## Ge3Sb2Se3Te3 (#160)
rev-vdW-DF2 results
unit cell volume (hexagonal axes): 900.0 Å³
number of formula units Z: 3

## Mg2ZnIn2 (#38)
r²SCAN results
unit cell volume: 213.8 Å³
number of formula units Z: 2

## Ti6AlSnC2 (#225)
GGA-PBEsol results
unit cell volume (40 atoms): 579.3 Å³

## KO3Cl phase II (#160)
r2SCAN+D3(BJ)-ATM results
cell volume V (hexagonal axes): 236.4 Å³
number of formula units Z: 3

## RaAl3 (#63)
r²SCAN results
cell volume: 443.0 Å³
number of formula units Z: 4

## wurtzite LaN
PET-MAD-S 1.6 (machine-learned potential) results
remark: doubtful: it relaxed to a cell whose proportions differ from the given one's by over 8%
volume of the unit cell (Z = 2): 83.08 Å³

## TiNbCu3Al (#38)
HSE results
conventional cell volume (Z = 2): 170.6 Å³

## MgZn2(SO4)3 (#82)
r²SCAN results
cell volume V (Z = 2): 558.0 Å³